Computed values

Formula & Space group & System & Functional & Remark & Result \\
\hline
MoAl5 & P6322 & - & PBEsol+DMFT & - & largest persistent d-electron local moment in the paramagnet 0.061 μB; max. instantaneous d moment 1.728 μB; quasiparticle mass enhancement 1.057 \\
mercury plutonium chloride (HgPuCl$_{6}$) & #12 & - & r2SCAN+rVV10 & - & in-plane m$_{h}$* 1.3 m_e; m$_{h}$* (DOS) 3.6 m_e; effective density of states at the valence band edge at 300 K 1.7e+20 per cm³; E(VB) − E(VB−1) in the spin channel of the valence-band maximum 0.08 eV; energy separation between the spin-up and spin-down valence-band maxima 0.18 eV \\
cerium vanadium oxide (CeV$_{2}$O$_{5}$) & #55 & - & r2SCAN meta-GGA & - & cell volume per atom 11.8 Å³ per atom \\
Ga$_{6}$P$_{2}$AsSb$_{3}$ & #1 & As$_{Ga}^{×}$ (site 5 of 6), 24-atom supercell, elemental reference states & WC & doubtful: it includes the strain energy of another functional's geometry & energy of formation 1.62 eV \\
tantalum titanium molybdenum phosphide (TaTiMo$_{2}$P$_{4}$) & #25 & - & HSE06 hybrid DFT & - & lowest zone-center optical phonon frequency (negative if imaginary) 129.3 cm-1 \\
niobium chromium carbide (Nb$_{2}$Cr$_{4}$C$_{3}$) & #62 & non-spin-polarized & r2SCAN meta-GGA & - & density 7.23 g/cc; atomisation energy per atom 5.67 eV atom⁻¹; total density of states (TDOS) at E$_{F}$ 0.675 per eV per atom \\
hexagonal ZnO(0001)A on top of hexagonal WS$_{2}$(0001) & - & - & r2SCAN+rVV10 & - & smallest cross-interface atomic separation 2.59 Å; dipole potential step across the interface 0.517 eV \\
AuHgCd2 & I4/mmm & (301) surface & r2SCAN meta-GGA & - & WF 4.23 eV \\